[PET-OMat-S (machine-learned potential)] trigonal CoCuAl in P3m1, trigonal: unit cell volume (Z = 2) = 75.97 Å³, volume per atom = 12.66 Å³
[GGA-PBEsol] orthorhombic Hf₃Ti₃PtAl₂ in Amm2, orthorhombic: volume of the conventional unit cell = 327.7 Å³, number of formula units Z = 2
[r²SCAN] rhombohedral CrV₂NbN₄ in R3m, rhombohedral: cell volume V (hexagonal axes) = 227.8 Å³, number of formula units Z = 3
[r2SCAN+rVV10] triclinic C₅H₁₁N₂O₅P in P-1, triclinic: unit cell volume (Z = 2) = 428.6 Å³
[optB88-vdW] hexagonal Lu₃Au₅ in P-62m, hexagonal: cell volume V (8 atoms) = 170.1 Å³, volume per atom = 21.26 Å³
[HSEsol] orthorhombic Cd₄SeS₃ in Pmn2₁, orthorhombic: volume of the conventional unit cell = 406.6 Å³, number of atoms in the cell = 16
[GGA-PBE] tetragonal MgP₂O₆ in I4₁22, tetragonal: unit-cell volume = 1043 Å³, number of formula units Z = 4, volume per atom = 28.96 Å³
[r²SCAN] tetragonal Na₂Bi₅AuO₁₁ in P4/mbm, tetragonal: volume of the unit cell = 584.1 Å³, number of formula units Z = 2
[SevenNet-0 (machine-learned potential)] orthorhombic Zr₆MnZn₅ in Immm, orthorhombic: cell volume (24 atoms) = 441.7 Å³
[r2SCAN+U] trigonal Y₁₈FeMo₅O₃₆ in P-3, trigonal: conventional cell volume = 848.4 Å³, number of formula units Z = 1
[rev-vdW-DF2] orthorhombic W₂VTaS₈ in Imm2, orthorhombic: volume of the unit cell = 435.1 Å³, number of atoms in the cell = 24
[vdW-DF-C09] trigonal Hg₂Zn₄SeTe₅ in P3m1, trigonal: unit cell volume (Z = 1) = 359.3 Å³
[r2SCAN+SOC] tetragonal Pt₃RhCu₂Al₆ in I4mm, tetragonal: volume of the unit cell (Z = 2) = 329.8 Å³
[r²SCAN] orthorhombic ScH₂ in Pnma, orthorhombic: unit cell volume = 105.1 Å³, number of formula units Z = 4
[r2SCAN+D3(BJ)-ATM] Cs2ScInTe4 in C2: conventional cell volume = 697.7 Å³, number of atoms in the cell = 16
[r²SCAN] orthorhombic SrLaAl₃O₇ in Cmm2, orthorhombic: volume of the unit cell (Z = 4) = 651.8 Å³
[SevenNet-l3i5 (machine-learned potential)] tetragonal MoPt₂Ag in P4/mmm, tetragonal: volume of the unit cell = 65.11 Å³, number of formula units Z = 1
[r2SCAN+rVV10] hexagonal La₈Ga₇Si₉ in P-6m2, hexagonal: unit cell volume (Z = 1) = 531.6 Å³, volume per atom = 22.15 Å³
[GGA-PBE] LiMnO4 in Cmcm: volume of the unit cell = 312.2 Å³, number of atoms in the cell = 24
[r2SCAN+rVV10] Cd3Te2Se in Imm2: unit-cell volume (12 atoms) = 388.9 Å³
[PET-MAD-S 1.6 (machine-learned potential)] tetragonal BaHfSb₂S₂ in P4mm, tetragonal: conventional cell volume (6 atoms) = 154.0 Å³
[r2SCAN0] Tm10Zr4O23 in Amm2: cell volume (74 atoms) = 1111 Å³
[GGA-PBEsol] trigonal Ga₂AlP₃ in P3m1, trigonal: unit cell volume (Z = 1) = 123.6 Å³, volume per atom = 20.61 Å³
[r2SCAN+rVV10] GeAsP in Pmc21: volume of the conventional unit cell = 284.9 Å³, number of atoms in the cell = 12, volume per atom = 23.74 Å³